DFT results

UTi2O6 (C2/m) / r2SCAN+rVV10 / unit cell volume 223.0 Å³ / number of atoms in the cell 18
lanthanum iridium gold germanide LaIrAuGe2 (#129) / r2SCAN / unit cell volume 198.9 Å³ / number of atoms in the cell 10
Ti4AlC2Se (#187) / r2SCAN / unit cell volume 109.8 Å³ / number of formula units Z 1 / volume per atom 13.72 Å³
Mn-Co-Pt-Ni compound Mn3CoPtNi (#99) / AM05 / unit cell volume (6 atoms) 74.98 Å³
Y-Pt-Au compound Y2PtAu (#123) / WC / volume of the unit cell 86.13 Å³ / number of formula units Z 1
RhIn (P63/mmc) / LDA / unit cell volume (4 atoms) 73.11 Å³
AsTeSe4 (#12) / r2SCAN+rVV10 / unit cell volume (12 atoms) 300.7 Å³
rubidium nickel molybdenum fluoride RbNiMoF6 (#216) / r2SCAN / cell volume 540.4 Å³ / number of atoms in the cell 36
LiBaBi (P-62m) / PET-OMat-S+D3(BJ) (machine-learned potential) / unit cell volume (Z = 3) 294.3 Å³
scandium silver nitride Sc3AgN (#127) / r2SCAN / unit cell volume (10 atoms) 172.4 Å³
CsCdInTe3 (C2/c) / rev-vdW-DF2 / cell volume (Z = 16) 3894 Å³
Lu4O4TeSe (#123) / rev-vdW-DF2 / unit cell volume 173.5 Å³ / number of atoms in the cell 10
biphenyl (phenylbenzene) / HSE06+D3 / conventional cell volume 399.5 Å³ / number of atoms in the cell 44
Ru5Ir3B4 (P-6m2) / r2SCAN / volume of the unit cell (12 atoms) 136.7 Å³
tungsten aluminum molybdenum carbide WAl2Mo2C5 (#160) / r2SCAN / conventional cell volume (hexagonal axes, Z = 3) 303.4 Å³
rock-salt lanthanum monoantimonide (#225) / PBEsol / unit cell volume 268.2 Å³ / number of formula units Z 4 / volume per atom 33.53 Å³